Simulation summary

[MS-B86bl] Pt2B (space group Pnnm): electronic density of states near the Fermi level (within about 0.2 eV) = 0.272 states/eV per atom
[HSE] Nb2Ti2BiSb (space group I4mm), on the lattice of Zr2Ti2BiSb: electronic density of states near the Fermi level (within about 0.2 eV) = 0.613 states/eV per atom, elastic stiffness coefficient c11 = 123.4 GPa, elastic stiffness coefficient c12 = 66.32 GPa, elastic stiffness coefficient c13 = 107.6 GPa, elastic stiffness coefficient c33 = 68.41 GPa, elastic stiffness coefficient c44 = -479.6 GPa
[MS1] Nb2CSb (space group P63/mmc, no. 194), lattice parameters set to Hf2CSb values: electronic density of states near the Fermi level (within about 0.2 eV) = 0.679 states/eV per atom
[HSE] InNiCoSb (space group Pmma, no. 51), +3% (100) biaxial strain (remark: doubtful: the cells may be in different spin or electronic states, so their differences needn't come from the stated change): electronic density of states near the Fermi level (within about 0.2 eV) = 0.343 states/eV per atom, spin polarization near the Fermi level = 1.24 %, maximum spin magnetic moment on a single atom = 1.601 μ_B
[optB88-vdW] IrBaO3 (space group P63mc, no. 186): electronic density of states near the Fermi level (within about 0.2 eV) = 0.510 states/eV per atom
[GGA-PBEsol] BiCuOTe (space group P4/nmm, no. 129): electronic density of states near the Fermi level (within about 0.2 eV) = 0.102 states/eV per atom
[r²SCAN] BiSn2Au (space group R3m, no. 160): electronic density of states near the Fermi level (within about 0.2 eV) = 0.558 states/eV per atom, average band velocity magnitude at EF = 8.448 10⁵ m/s
[HSE] Ta4NbTi (space group F-43m, no. 216), lattice parameters set to TiNbCr4 values: electronic density of states near the Fermi level (within about 0.2 eV) = 0.654 states/eV per atom
[SG4] AlW5Ta6 (space group Immm, no. 71), (001)-oriented surface, t_film = 20.5 Å: electronic density of states near the Fermi level (within about 0.2 eV) = 0.712 states/eV per atom
[AM05] Co2YP2 (space group I4/mmm, no. 139), -0.8% (100) biaxial strain: electronic density of states near the Fermi level (within about 0.2 eV) = 0.539 states/eV per atom, spin polarization near the Fermi level = -15.96 %, maximum spin magnetic moment on a single atom = 0.588 μ_B
[optB88-vdW] Ba2ZnAl (space group Imm2), -2.25% biaxial strain in the (100) plane, other dimensions held (remark: doubtful: the k-mesh, or the interpolation on it, may be too coarse): electronic density of states near the Fermi level (within about 0.2 eV) = 0.768 states/eV per atom, average band velocity magnitude at EF = 3.629 10⁵ m/s, energy relative to the unstrained structure = 7.731 meV per atom
[GGA-PBEsol] Ag2SmGe2 (space group I4/mmm, no. 139), +1% (001) biaxial strain: electronic density of states near the Fermi level (within about 0.2 eV) = 2.369 states/eV per atom, spin polarization near the Fermi level = 88.18 %, maximum spin magnetic moment on a single atom = 5.428 μ_B, energy relative to the unstrained structure = 1.136 meV per atom, average in-plane stress (σxx + σyy)/2 (tensile > 0) = 1.087 GPa
[GGA-PBEsol] YTeF (space group P4/nmm, no. 129): electronic density of states near the Fermi level (within about 0.2 eV) = 0.184 states/eV per atom
[HSE] WIr2Al (space group P4/mmm): electronic density of states near the Fermi level (within about 0.2 eV) = 0.173 states/eV per atom, average band velocity magnitude at EF = 10.86 10⁵ m/s
[GGA-PBEsol] Ta2HfN (space group P4/nmm, no. 129), at 2 gigapascals: electronic density of states near the Fermi level (within about 0.2 eV) = 0.637 states/eV per atom
[HSE] Mo7V (space group P4/mmm, no. 123): electronic density of states near the Fermi level (within about 0.2 eV) = 0.497 states/eV per atom, Voigt–Reuss–Hill shear modulus = 131.6 GPa, isotropic Young's modulus in the Voigt–Reuss–Hill (VRH) scheme = 341.5 GPa, elastic stiffness coefficient c11 = 441.0 GPa, elastic stiffness coefficient c12 = 232.3 GPa, elastic stiffness coefficient c13 = 165.3 GPa